Calculated properties

Compound, Symmetry, Case, Method, Remark, Result, observed
Fr2SiTe3, "C2/m, No. 12", -, r2SCAN+rVV10, -, occupation n_3p per Si atom 2.5; occupation n_5s per Te atom 1.8; occupied Te 5s band center relative to the valence band maximum -10.09 eV; occupation n_5p per Te atom 4.7; occupied Te 5p band center relative to the valence band maximum -1.41 eV, -
Ni2Ge(BO3)2, "R-3, No. 148", "(0001) surface, top layer half a layer of Ge, then BO3, from the bulk band edges", HSE06, -, surface electron affinity χ 2.11 eV, -
CaAs2O6, "P-31m, No. 162", arsenic monovacancy (VAs), r2SCAN with HSE06 band edges, -, E_c − ε(2+/1+) 4.82 eV; E_c − ε(1+/0) 4.52 eV, -
TiW, Fd-3m, -, r2SCAN, -, imaginary part of the interband dielectric function at 3 eV 16; imaginary part of the interband dielectric function at 5 eV 20, -
LaPd4Sb2, "P4_2/mnm, No. 136", -, "r2SCAN, with independent particles", -, film extinction coefficient at 365 nm 2.10; n_film(365 nm) 2.11, -
TiNbAlB6, "P-6m2, No. 187", -, r2SCAN, -, magnetic moment per atom 0.00 μ_B/atom, -
Ti4FeAl5, "P4/mmm, No. 123", -, MACE-MPA-0 (machine-learned potential), -, enthalpy of formation -0.39 eV atom⁻¹, -
film of ScPd3(111) on SiO2(101) (I-42d), -, -, r2SCAN+rVV10 with HSE06 band edges, this method failed a lab check: a barrier's change between two metals on one substrate, E_c − E_F at the interface 3.22 eV; E_F − E_v at the interface 4.60 eV, -
CoNi2, "Cmcm, No. 63", -, EAM (force field), -, bulk elastic modulus 180 GPa, -
film of Mo5Si3(100) on MgI2(0001), -, -, r2SCAN+rVV10 with HSE06 band edges, this method failed a lab check: a barrier's change between two metals on one substrate, E_c − E_F at the interface 0.984 eV; E_F − E_v at the interface 3.15 eV, -
Sc2PtGa, P21/m, -, r2SCAN, -, volume-specific absorption cross-section σ_abs/V of a small sphere in H₂O (400–700 nm) 19 μm²/μm³; volume-specific absorption cross-section σ_abs/V of a small sphere in H₂O (700–1350 nm) 4.5 μm²/μm³, -
ScMg2Au3, "P4/mmm, No. 123", -, r2SCAN, -, atomic volume 18.1 Å^3/atom, -
Sc2AlGaN4, "C2/m, No. 12", +1.2% (001) biaxial strain, r2SCAN, -, lattice constant a 10.14 Å; b 3.112 Å; c-axis length 5.289 Å; D_calc 4.921 g/cm^3; average nearest-neighbor distance 2.107 Å; minimum distance from N to its nearest neighbors 2.060 Å, -
Nb2CAs MAX phase, "P6_3/mmc, No. 194", -, HSE06+D3, -, elastic modulus C33 430 GPa; elastic modulus C44 218 GPa; elastic modulus C66 142 GPa, -
CaC2O2N2, "R3c, No. 161", -, r2SCAN, -, minimum carbon–oxygen bond distance d_min 1.28 Å; minimum carbon–nitrogen bond distance d_min 1.34 Å; minimum calcium–oxygen bond distance d_min 2.37 Å, -
La13Gd3O24, "C2, No. 5", -, r2SCAN and HSE06, -, static ε_r 16.8, -
Cr3Mn, P4/mmm, -, r2SCAN, -, Cr 3d partial density of states at the Fermi level per eV per Cr atom 0.47; Mn 3d partial density of states at the Fermi level per eV per Mn atom 0.25, -
Zr2NiP2, P63/mmc, holes, r2SCAN with spin–orbit coupling, "The undoped crystal's own electrons and holes change the coefficient by 10 μV/K or more up to 10²¹ per cm³ at 300 K, up to 10²¹ at 600 K and up to 10²¹ at 900 K, and the second set's often at heavier doping and lower temperature too. Those values, of which some even have their sign reversed, hang on the overlap, and on giving electrons and holes the same relaxation time. r2SCAN can close a real gap. HSE06 gives these bands no gap", Seebeck coefficient at 300 K and a carrier concentration of 1e+18 cm⁻³ -12 μV/K; Seebeck coefficient at 300 K and a carrier concentration of 1e+19 cm⁻³ -12 μV/K; Seebeck coefficient at 300 K and a carrier concentration of 1e+20 cm⁻³ -10 μV/K, -
Cs4Hg3Br10, "I4/mmm, No. 139", -, r2SCAN+rVV10, -, "plasma energy ħω_p 0.66 eV; Fermi-surface rms average of v_F 2.73 ×10⁵ m/s; product of resistivity and mean free path 392 ×10⁻¹⁶ Ω m²; minimum plasma energy ħω_p 0.11 eV; ω_p,max 0.80 eV; resistivity × MFP along the best axis 263 ×10⁻¹⁶ Ω m²", -
Mg5Ag4Ga, P4/mmm, -, r2SCAN, -, mean Bader atomic volume of magnesium 6.3 Å3; mean Bader atomic volume of silver 29.9 Å3; mean Bader atomic volume of gallium 30.1 Å3, -
LaHfCu10, "Pmmm, No. 47", -, r2SCAN, -, imaginary part of the interband dielectric function at 3 eV 11; imaginary part of the interband dielectric function at 5 eV 7.0, -
CuInSe2(110) on top of cubic CdS(110), -, -, r2SCAN+rVV10 with HSE06 band edges, -, valence band offset of CuInSe2 with respect to CdS 1.14 eV, "the interface of CdS with CuInSe2: valence band offset = 0.8 eV (CuInSe2's edge is the higher, polycrystal, Cu-poor CuInSe2 film surface, chemical bath deposited CdS with S/Se intermixing, photoelectron spectroscopy)"
K3Li2RhF9, "P-3m1, No. 164", -, r2SCAN, -, VB effective density of states at 300 K 1.2e+21 cm⁻³; E(VB) − E(VB−1) in the spin channel of the valence-band maximum 0.00 eV; energy distance to the opposite-spin VBM 0.33 eV, -
Sc2SbS, "R3m, No. 160", -, r2SCAN, -, DOS at E_F with SOC 0.57 per eV per atom, -
LuCuSb2, "P4/nmm, No. 129", -, r2SCAN, -, wavelength of the dip in R(λ) 520 nm; R at the reflectance dip 47 %, -
NaSH, "P2_1/m, No. 11", -, HSE06, -, calculated band-gap energy 4.49 eV, -
CaPd8, "I4/mmm, No. 139", -, r2SCAN, -, calculated band-gap energy 0.00 eV, -
Sr2Cu3O5, "Immm, No. 71", -, r2SCAN+U, -, enthalpy of formation -1.72 eV atom⁻¹, -
TiTaNi, "Fmmm, No. 69", -, r2SCAN, -, imaginary part of the interband dielectric function at 0.5 eV 96; imaginary part of the interband dielectric function at 0.75 eV 68; imaginary part of the interband dielectric function at 1 eV 58; imaginary part of the interband dielectric function at 1.25 eV 44; imaginary part of the interband dielectric function at 1.5 eV 36; imaginary part of the interband dielectric function at 2 eV 27, -
KLiNp2Cl8, "P-1, No. 2", -, r2SCAN+U, -, magnetic moment per atom 0.67 μ_B/atom, -
MgRuSb, "P4/nmm, No. 129", -, r2SCAN, -, bulk elastic modulus 97 GPa, -
Ti2V4Al3C3, "C2/c, No. 15", -, r2SCAN, -, elastic constant C11 342 GPa; elastic constant C12 95.6 GPa; elastic constant C13 93.9 GPa; elastic constant C22 340 GPa; elastic constant C23 93.2 GPa; elastic constant C33 327 GPa, -